DFT results

CsFeI3 (#194), AFM, alternating (0001) planes; HISS (remark: doubtful: it includes the strain energy of another functional's geometry); total energy with respect to the ferromagnetically initialised solution: -13.24 meV per Fe atom